{"compound": "MgZn7Se8", "space_group": "F-43m", "method": "r2SCAN", "powder d [pm/V]": 16.7, "largest d with pump and harmonic polarised alike [pm/V]": 22.8, "refractive index": 2.471, "Miller ratio [pm/V]": 0.125}
{"compound": "orthorhombic Sr3GeSe4", "space_group": "Pmm2", "method": "r2SCAN", "powder d [pm/V]": 91.2, "largest d with pump and harmonic polarised alike [pm/V]": 159, "Miller ratio [pm/V]": 0.501}
{"compound": "monoclinic InPSe2S2", "space_group": "C2", "method": "r2SCAN", "powder d [pm/V]": 36.9, "largest d with pump and harmonic polarised alike [pm/V]": 53.8, "Miller ratio [pm/V]": 0.305}
{"compound": "monoclinic SiPN3", "space_group": "P21", "method": "r2SCAN", "powder d [pm/V]": 1.70, "largest d with pump and harmonic polarised alike [pm/V]": 2.23, "Miller ratio [pm/V]": 0.067}
{"compound": "tetragonal SrLaCoO4", "space_group": "I4mm", "method": "r2SCAN", "powder d [pm/V]": 22.1, "largest d with pump and harmonic polarised alike [pm/V]": 27.7, "Miller ratio [pm/V]": 0.165}
{"compound": "hexagonal BaAl2O4", "space_group": "P63", "method": "r2SCAN", "powder d [pm/V]": 0.01, "largest d with pump and harmonic polarised alike [pm/V]": 0.02, "Miller ratio [pm/V]": 0.001}
{"compound": "tetragonal Sc2P3N7", "space_group": "P-421m", "method": "r2SCAN", "powder d [pm/V]": 0.76, "largest d with pump and harmonic polarised alike [pm/V]": 1.03, "Miller ratio [pm/V]": 0.008}
{"compound": "LiBeSb", "space_group": "P63mc", "method": "r2SCAN", "powder d [pm/V]": 68.4, "largest d with pump and harmonic polarised alike [pm/V]": 136, "Miller ratio [pm/V]": 0.055}
{"compound": "hexagonal K2GeF6", "space_group": "P63mc", "method": "r2SCAN", "powder d [pm/V]": 0.07, "largest d with pump and harmonic polarised alike [pm/V]": 0.08, "Miller ratio [pm/V]": 0.072}
{"compound": "orthorhombic Ca2B2O5", "space_group": "P212121", "method": "r2SCAN", "powder d [pm/V]": 0.07, "largest d with pump and harmonic polarised alike [pm/V]": 0.09, "Miller ratio [pm/V]": 0.012}
{"compound": "AgBO2", "space_group": "Cc", "method": "r2SCAN", "powder d [pm/V]": 1.54, "largest d with pump and harmonic polarised alike [pm/V]": 2.21, "Miller ratio [pm/V]": 0.127}
{"compound": "β-C2H2CaO4", "method": "r2SCAN+rVV10", "powder d [pm/V]": 0.00, "largest d with pump and harmonic polarised alike [pm/V]": 0.00}
{"compound": "triclinic ZnTiSb2O6", "space_group": "P1", "method": "r2SCAN", "powder d [pm/V]": 7.29, "largest d with pump and harmonic polarised alike [pm/V]": 12.4, "Miller ratio [pm/V]": 0.115}
{"compound": "AgC4N3", "space_group": "Ima2", "method": "r2SCAN", "powder d [pm/V]": 1.07, "largest d with pump and harmonic polarised alike [pm/V]": 1.50, "Miller ratio [pm/V]": 0.079}
{"compound": "rhombohedral Cu3NbTeSe3", "space_group": "R3m", "method": "r2SCAN", "powder d [pm/V]": 14.2, "largest d with pump and harmonic polarised alike [pm/V]": 21.6, "Miller ratio [pm/V]": 0.053}
{"compound": "BeCN2", "space_group": "I-4m2", "method": "r2SCAN", "powder d [pm/V]": 0.74, "largest d with pump and harmonic polarised alike [pm/V]": 1.02, "Miller ratio [pm/V]": 0.048}
{"compound": "CsTmSiS4", "space_group": "P212121", "method": "r2SCAN", "powder d [pm/V]": 0.58, "largest d with pump and harmonic polarised alike [pm/V]": 0.79, "Miller ratio [pm/V]": 0.016}
{"compound": "tetragonal Y2Cu2O2SeS", "space_group": "P4mm", "method": "r2SCAN", "powder d [pm/V]": 0.95, "largest d with pump and harmonic polarised alike [pm/V]": 1.22, "Miller ratio [pm/V]": 0.005}
{"compound": "Mg3Te2Se", "space_group": "Cc", "method": "r2SCAN", "powder d [pm/V]": 6.30, "largest d with pump and harmonic polarised alike [pm/V]": 8.80, "Miller ratio [pm/V]": 0.116}
{"compound": "cubic Cu6SnWS8", "space_group": "F-43m", "method": "r2SCAN", "powder d [pm/V]": 11.3, "largest d with pump and harmonic polarised alike [pm/V]": 15.4, "refractive index": 2.709, "Miller ratio [pm/V]": 0.044}
{"compound": "triclinic In2SnSe5", "space_group": "P1", "method": "r2SCAN", "powder d [pm/V]": 53.8, "largest d with pump and harmonic polarised alike [pm/V]": 116, "Miller ratio [pm/V]": 0.301}
{"compound": "LiZnPO4", "space_group": "Pna21", "method": "r2SCAN", "powder d [pm/V]": 0.57, "largest d with pump and harmonic polarised alike [pm/V]": 0.83, "Miller ratio [pm/V]": 0.143}
{"compound": "AuAl5Te8", "space_group": "P-42m", "method": "r2SCAN", "powder d [pm/V]": 34.5, "largest d with pump and harmonic polarised alike [pm/V]": 47.2, "Miller ratio [pm/V]": 0.099}
{"compound": "WMoSe4", "space_group": "P-6m2", "method": "r2SCAN", "powder d [pm/V]": 6.64, "largest d with pump and harmonic polarised alike [pm/V]": 9.63, "Miller ratio [pm/V]": 0.005}
{"compound": "tetragonal AgCu2PS4", "space_group": "I-42m", "method": "r2SCAN", "powder d [pm/V]": 21.5, "largest d with pump and harmonic polarised alike [pm/V]": 29.4, "Miller ratio [pm/V]": 0.062}
{"compound": "orthorhombic Ba2BiInS5", "space_group": "Cmc21", "method": "r2SCAN", "powder d [pm/V]": 4.41, "largest d with pump and harmonic polarised alike [pm/V]": 6.02, "Miller ratio [pm/V]": 0.030}
{"compound": "rhombohedral ScIn3S6", "space_group": "R3", "method": "r2SCAN", "powder d [pm/V]": 5.56, "largest d with pump and harmonic polarised alike [pm/V]": 7.75, "Miller ratio [pm/V]": 0.018}
{"compound": "monoclinic NaBe2(BO3)F2", "space_group": "C2", "method": "r2SCAN", "powder d [pm/V]": 0.40, "largest d with pump and harmonic polarised alike [pm/V]": 0.58, "Miller ratio [pm/V]": 0.276}
{"compound": "orthorhombic BaZnGeSe4", "space_group": "Ama2", "method": "r2SCAN", "powder d [pm/V]": 22.8, "largest d with pump and harmonic polarised alike [pm/V]": 31.9, "Miller ratio [pm/V]": 0.226}
{"compound": "rhombohedral Na3VO4·3H2O", "space_group": "R3", "method": "r2SCAN", "powder d [pm/V]": 1.61, "largest d with pump and harmonic polarised alike [pm/V]": 2.35, "Miller ratio [pm/V]": 0.362}
{"compound": "swedenborgite (NaBe4SbO7)", "method": "r2SCAN", "powder d [pm/V]": 0.23, "largest d with pump and harmonic polarised alike [pm/V]": 0.42, "Miller ratio [pm/V]": 0.024}
{"compound": "orthorhombic MgAl4S7", "space_group": "Pmn21", "method": "r2SCAN", "powder d [pm/V]": 3.26, "largest d with pump and harmonic polarised alike [pm/V]": 5.30, "Miller ratio [pm/V]": 0.111}